Calculated properties

GeSiO4 [C2221] | PET-OMAD-S (machine-learned potential) | unit-cell volume: 350.3 Å³ | number of atoms in the cell: 24
tetragonal LuTiSi [P4/nmm] | GGA-PBEsol | unit-cell volume (Z = 2): 113.1 Å³ | volume per atom: 18.85 Å³
tetragonal ScPt5Sb [P4/mmm] | GGA-PBEsol | unit-cell volume (7 atoms): 119.0 Å³
orthorhombic Ti3MoN5 [Cmc2_1] | r2SCAN meta-GGA | unit-cell volume: 1105 Å³ | number of atoms in the cell: 108 | volume per atom: 10.23 Å³
cubic VBiO3 [Pm-3m] | r2SCAN meta-GGA (remark: not the ground state) | unit-cell volume (Z = 1): 58.66 Å³
hexagonal ScZrN [P-6m2] | r2SCAN+D3(BJ)-ATM | unit-cell volume: 94.53 Å³ | number of formula units Z: 2
sphalerite (ZnS) | rSCAN | unit-cell volume (Z = 4): 155.2 Å³ | volume per atom: 19.40 Å³
tetragonal LiMgGaF6 [P4_2nm] | r2SCAN meta-GGA | unit-cell volume: 188.8 Å³ | number of formula units Z: 2
cubic MgO [Fm-3m] | GGA-PBEsol | unit-cell volume: 74.96 Å³ | number of formula units Z: 4
Hf2MoSe3Te3 [P3m1] | DFT-LDA | unit-cell volume: 216.9 Å³ | number of atoms in the cell: 9
orthorhombic Y2Rh3Sn5 [Cmc2_1] | r2SCAN meta-GGA | unit-cell volume: 840.4 Å³ | number of formula units Z: 4
orthorhombic MnFePtNi [Pmmm] | PET-OMat-S (machine-learned potential) | unit-cell volume: 51.74 Å³ | number of atoms in the cell: 4
orthorhombic TaRuFeZn [Imm2] | HSE06 hybrid DFT (remark: doubtful: it relaxed to a cell whose proportions differ from the given one's by over 8%) | unit-cell volume (Z = 2): 114.1 Å³
PdTeSe [P3m1] | GGA-PBEsol | unit-cell volume (Z = 1): 64.13 Å³
D022 MoNi3 [I4/mmm] | GGA-PBEsol | unit-cell volume: 91.55 Å³ | number of formula units Z: 2
Cd3HgSe4 [P3m1] | GGA-PBEsol | unit-cell volume: 227.6 Å³ | number of formula units Z: 1 | volume per atom: 28.45 Å³
monoclinic Cs2SrSn2Se3S [Cm] | GGA-PBEsol | unit-cell volume: 598.4 Å³ | number of formula units Z: 2 | volume per atom: 33.25 Å³
Na3Ce2TiSe6 [C2/m] | r2SCAN+rVV10 | unit-cell volume (24 atoms): 609.6 Å³
MoRu [P-3m1] | PET-OMat-S (machine-learned potential) | unit-cell volume: 59.57 Å³ | number of formula units Z: 2
triclinic LiH5TeO6 [P1] | r2SCAN+rVV10 | unit-cell volume (13 atoms): 111.4 Å³
triclinic AuO2F6 [P-1] | rVV10 | unit-cell volume: 118.9 Å³ | number of atoms in the cell: 9 | volume per atom: 13.22 Å³
rhombohedral AgZn2Ga [R3m] | PET-MAD-S 1.6 (machine-learned potential) | unit-cell volume (hexagonal axes): 189.2 Å³ | number of atoms in the cell: 12 | volume per atom: 15.77 Å³
ZnB2C8N8 [P-3m1] | rev-vdW-DF2 | unit-cell volume: 287.5 Å³ | number of atoms in the cell: 19 | volume per atom: 15.13 Å³
orthorhombic BaTl2S2Se2 [Cccm] | r2SCAN meta-GGA | unit-cell volume (28 atoms): 870.3 Å³